SrZn4 (No. 139); r²SCAN; unit-cell volume 200.1 Å³; number of formula units Z 2
C15 LaRh2; PET-MAD-S 1.6 (machine-learned potential); unit-cell volume 450.7 Å³; number of atoms in the cell 24; volume per atom 18.78 Å³
SiGe (No. 8); r²SCAN; unit-cell volume 552.9 Å³; number of formula units Z 12
In3P2As (No. 164); r²SCAN; unit-cell volume 128.8 Å³; number of atoms in the cell 6